DFT results

| Crystal | Symmetry | System | Method | Remark | Result |
|---|---|---|---|---|---|
| orthorhombic Ti2N2O | Cmc21, no. 36 | - | MACE-MPA-0 (machine-learned potential) | - | E_f -1.91 eV/atom |
| triclinic NiSc6Br10 | P-1, no. 2 | - | hybrid DFT (HSE06) | - | theoretical lowest direct bandgap 1.22 eV; theoretical band gap with SOC 1.12 eV |
| monoclinic SrCoZn11 | C2/m, no. 12 | - | DFT (r2SCAN) | - | Sr 4d PDOS at EF (states/eV/Sr atom) 0.73; Co 3d PDOS at EF (states/eV/Co atom) 0.68; Zn 3d PDOS at EF (states/eV/Zn atom) 0.007 |
| trigonal Cd3ZnSe2Te2 | P3m1, no. 156 | - | DFT (r2SCAN) | - | lowest optical phonon frequency at Γ (imaginary shown as negative) 27.14 cm-1; orientation-averaged phonon thermal conductivity at room temperature 5.056 W m-1 K-1; κL perpendicular to c at room temperature 5.274 W m-1 K-1; phonon thermal conductivity along the c-axis at room temperature 4.621 W m-1 K-1; Tr(κL)/3 at room temperature with zero isotopic mass variance 5.153 W m-1 K-1 |
| YbAuIn | P-62m | - | DFT (r2SCAN) | - | E_f -0.80 eV/atom |
| chalcopyrite CuAlTe2(110) on hexagonal MoSe2(0001) | - | - | r²SCAN+rVV10 | - | interface separation energy 0.22 J m⁻²; shortest nearest-neighbour distance across the interface 3.57 angstrom; interface dipole potential step ΔV -0.12 eV |
| orthorhombic gallium oxychloride (001) | Pbca, no. 61 | - | DFT (r2SCAN) | - | VBM depth below vacuum 8.40 eV |
| monoclinic MnV2Se4 | C2/m, no. 12 | - | DFT (r2SCAN) | - | distance to the convex hull 1 meV per atom; E_coh per atom 4.23 eV/atom; theoretical density 5.57 g cm⁻³ |
| monoclinic Pt3Se2 | P21/c, no. 14 | - | the learned potential PET-MAD, at its own relaxed structure and not DFT's | - | V0 (MLIP-relaxed structure) 19.27 Å^3/atom; formation energy from a machine learning potential at its own optimized geometries -0.098 eV/atom; MLIP energy above competing phases (MLIP-relaxed structures) 238 meV per atom |
| BaTiP2O8 | P-3m1 | - | DD-PBE0 | - | theoretical Eg (direct) 5.313 eV |
| hexagonal Ba3Sr3Bi2N2 | P63/mmc, no. 194 | - | hybrid DFT (HSE06) | - | theoretical lowest direct bandgap 1.31 eV; theoretical band gap with SOC 0.95 eV; theoretical SOC-corrected minimum direct gap 0.95 eV |
| Ca2RhTaO6 | P21/c | holes | r²SCAN+SOC | The undoped crystal's own electrons and holes change the coefficient by 10 μV/K or more up to 10¹⁸ per cm³ at 900 K, and the second set's often at heavier doping and lower temperature too. Those values hang on the gap, and on giving electrons and holes the same relaxation time. r2SCAN usually makes a gap too narrow. HSE06 gives these bands a gap of 2.93 eV; The holes are so heavy that they may hop rather than move in bands, which the calculation assumes | Seebeck coefficient at room temperature and a carrier concentration of 1e+18 cm⁻³ 763 uV/K; Seebeck coefficient at room temperature and a carrier concentration of 1e+19 cm⁻³ 565 uV/K; Seebeck coefficient at room temperature and a carrier concentration of 1e+20 cm⁻³ 368 uV/K; Seebeck coefficient at room temperature and a carrier concentration of 1e+21 cm⁻³ 178 uV/K |
| V0.875Ge0.125O2 | Pmma, no. 51 | disordered solid solution | r²SCAN+U | The cell didn't keep the structure that is given, since the atoms of one kind of site moved 0.10 Å together, so its values are those of a distorted form | volume 9.8 Å^3/atom |
| tetragonal PbCdIn2Cl6 | P4mm, no. 99 | - | r²SCAN+rVV10 | - | ab-plane effective electron mass 0.58 m_e; me* along c 0.42 m_e |
| rhombohedral TlIn7P8 | R3m, no. 160 | - | r²SCAN+rVV10 | - | theoretical density 5.03 g cm⁻³; ΔE vs. competing phases 208 meV per atom; E_coh per atom 3.18 eV/atom; DOS at EF 0.23 per eV per atom |
| orthorhombic YBi3O4Cl4 | Pmm2, no. 25 | - | hybrid DFT (HSE06) | - | theoretical band gap Eg 3.82 eV |